Computed values

crystal  space group  theory  remark  result
GaInCu2S4  I-4  r2SCAN with spin–orbit coupling  The undoped crystal's own electrons and holes change the coefficient by 10 μV/K or more up to 10¹⁹ per cm³ at 900 K, and the second set's often at heavier doping and lower temperature too. Those values hang on the gap, and on giving electrons and holes the same relaxation time. r2SCAN usually makes a gap too narrow. HSE06 gives these bands a gap of 1.67 eV  σ/τ at zero doping and T = 600 K 0.0030 ×10¹⁸ per Ω m s; σ/τ at zero doping and T = 900 K 0.071 ×10¹⁸ per Ω m s
niobium tetratelluride (NbTe4)  P4/mcc  r2SCAN with spin–orbit coupling  The undoped crystal's own electrons and holes change the coefficient by 10 μV/K or more up to 10²¹ per cm³ at 300 K, up to 10²¹ at 600 K and up to 10²¹ at 900 K, and the second set's often at heavier doping and lower temperature too. Those values, of which some even have their sign reversed, hang on the overlap, and on giving electrons and holes the same relaxation time. r2SCAN can close a real gap. HSE06 gives these bands no gap  ratio of a-axis electrical conductivity to relaxation time at 300 K without doping 66 ×10¹⁸ per Ω m s; ratio of a-axis electrical conductivity to relaxation time at 600 K without doping 66 ×10¹⁸ per Ω m s; ratio of a-axis electrical conductivity to relaxation time at 900 K without doping 65 ×10¹⁸ per Ω m s; undoped conductivity σ along lattice vector c divided by scattering time τ at 300 K 180 ×10¹⁸ per Ω m s; undoped conductivity σ along lattice vector c divided by scattering time τ at 600 K 180 ×10¹⁸ per Ω m s; undoped conductivity σ along lattice vector c divided by scattering time τ at 900 K 170 ×10¹⁸ per Ω m s
In2GaAlTe4  C2  r2SCAN with spin–orbit coupling  The undoped crystal's own electrons and holes change the coefficient by 10 μV/K or more up to 10¹⁹ per cm³ at 600 K and up to 10²⁰ at 900 K, and the second set's often at heavier doping and lower temperature too. Those values, of which some even have their sign reversed, hang on the gap, and on giving electrons and holes the same relaxation time. r2SCAN usually makes a gap too narrow. HSE06 gives these bands a gap of 0.70 eV  intrinsic σ/τ along the most conductive axis at 300 K 0.0010 ×10¹⁸ per Ω m s; intrinsic σ/τ along the most conductive axis at 600 K 0.34 ×10¹⁸ per Ω m s; intrinsic σ/τ along the most conductive axis at 900 K 2.9 ×10¹⁸ per Ω m s; σ/τ (no doping, second principal direction, T = 300 K) 0.00028 ×10¹⁸ per Ω m s; σ/τ (no doping, second principal direction, T = 600 K) 0.079 ×10¹⁸ per Ω m s; σ/τ (no doping, second principal direction, T = 900 K) 0.65 ×10¹⁸ per Ω m s
SnSrSe2  Cm  r2SCAN with spin–orbit coupling  The undoped crystal's own electrons and holes change the coefficient by 10 μV/K or more up to 10¹⁸ per cm³ at 600 K and up to 10¹⁹ at 900 K, and the second set's often at heavier doping and lower temperature too. Those values hang on the gap, and on giving electrons and holes the same relaxation time. r2SCAN usually makes a gap too narrow. HSE06 gives these bands a gap of 0.62 eV  intrinsic σ/τ along the most conductive axis at 300 K 0.00014 ×10¹⁸ per Ω m s; intrinsic σ/τ along the most conductive axis at 600 K 0.049 ×10¹⁸ per Ω m s; intrinsic σ/τ along the most conductive axis at 900 K 0.46 ×10¹⁸ per Ω m s; σ/τ (no doping, second principal direction, T = 300 K) 6.1e-05 ×10¹⁸ per Ω m s; σ/τ (no doping, second principal direction, T = 600 K) 0.023 ×10¹⁸ per Ω m s; σ/τ (no doping, second principal direction, T = 900 K) 0.22 ×10¹⁸ per Ω m s
TiCuAgTe3  C2/m  HSE06 with spin–orbit coupling  -  σ/τ at zero doping and T = 300 K 0.00062 ×10¹⁸ per Ω m s; σ/τ at zero doping and T = 600 K 0.12 ×10¹⁸ per Ω m s; σ/τ at zero doping and T = 900 K 0.81 ×10¹⁸ per Ω m s
BaGe2As2  P42mc  r2SCAN with spin–orbit coupling  The undoped crystal's own electrons and holes change the coefficient by 10 μV/K or more up to 10¹⁸ per cm³ at 600 K and up to 10¹⁹ at 900 K, and the second set's often at heavier doping and lower temperature too. Those values hang on the gap, and on giving electrons and holes the same relaxation time. r2SCAN usually makes a gap too narrow. HSE06 gives these bands a gap of 0.69 eV  σ/τ at zero doping and T = 300 K 0.00043 ×10¹⁸ per Ω m s; σ/τ at zero doping and T = 600 K 0.071 ×10¹⁸ per Ω m s; σ/τ at zero doping and T = 900 K 0.49 ×10¹⁸ per Ω m s
WRh2O6  P42/mnm  HSE06 with spin–orbit coupling  -  σ/τ at zero doping and T = 900 K 0.0073 ×10¹⁸ per Ω m s
ScBiAg2Se4  P2/m  r2SCAN with spin–orbit coupling  The undoped crystal's own electrons and holes change the coefficient by 10 μV/K or more up to 10¹⁸ per cm³ at 600 K and up to 10¹⁹ at 900 K, and the second set's often at heavier doping and lower temperature too. Those values hang on the gap, and on giving electrons and holes the same relaxation time. r2SCAN usually makes a gap too narrow. HSE06 gives these bands a gap of 0.70 eV  intrinsic σ/τ along the most conductive axis at 300 K 0.00018 ×10¹⁸ per Ω m s; intrinsic σ/τ along the most conductive axis at 600 K 0.073 ×10¹⁸ per Ω m s; intrinsic σ/τ along the most conductive axis at 900 K 0.74 ×10¹⁸ per Ω m s; σ/τ (no doping, second principal direction, T = 300 K) 8.6e-05 ×10¹⁸ per Ω m s; σ/τ (no doping, second principal direction, T = 600 K) 0.030 ×10¹⁸ per Ω m s; σ/τ (no doping, second principal direction, T = 900 K) 0.35 ×10¹⁸ per Ω m s